Simulation summary

## IrTm3(100) surface (space group Pnma, No. 62), outermost layer 2 Tm, subsurface Ir
r²SCAN results
outer atoms move out from slab middle (Tm): -0.32 Å

## Al5Ir2(10-10) surface (space group P6_3/mmc, No. 194), outermost layer a half-occupied layer of Al, subsurface Al
r²SCAN results
outer atoms move out from slab middle (Al): -0.08 Å

## Mn3Sb4N4H10O2S8(001) surface (space group P-1, No. 2), outermost layer Sb, subsurface S, S, Sb and S
r2SCAN+rVV10 results
outer atoms move out from slab middle (Sb): -0.18 Å

## ZnCd2Se2S(100) surface (space group Cmc2_1, No. 36), outermost layer CdSe, subsurface ZnS
r2SCAN+rVV10 results
outer atoms move out from slab middle (Se): 0.21 Å
outer atoms move out from slab middle (Cd): -0.49 Å

## WYN3(010) surface (space group Ama2, No. 40), outermost layer N, subsurface W
r²SCAN results
outer atoms move out from slab middle (N): 0.03 Å

## Zn3Ni2Ca4(100) surface (space group C2/m, No. 12), outermost layer Ca, subsurface Zn
r²SCAN results
outer atoms move out from slab middle (Ca): -0.32 Å

## ZnSe (space group Fm-3m), (110) surface, ending in half a plane of ZnSe over ZnSe
r²SCAN results
outer atoms move out from slab middle (Zn): -0.40 Å
outer atoms move out from slab middle (Se): -0.08 Å

## BaPt2 (space group Fd-3m), (111) surface, ending in half a plane of Pt over Ba
r²SCAN results
outer atoms move out from slab middle (Pt): -0.24 Å